{"formula": "ordered GeSe0.875S0.125", "sg": "P-1, triclinic", "xc": "self-consistent phonons (a learned potential corrected by r2SCAN+rVV10, on DFT's structure as the potential relaxed it when warm)", "vibrational contribution to the free energy at 300 K by SCPH with an interatomic potential corrected to the r2SCAN level [meV atom⁻¹]": -39.9, "volume at 300 K from SCPH with an r2SCAN-corrected machine-learned potential [Å3/atom]": 23.54, "degree of anharmonicity at 300 K (SCPH, machine-learned potential corrected to r2SCAN+rVV10)": 0.23}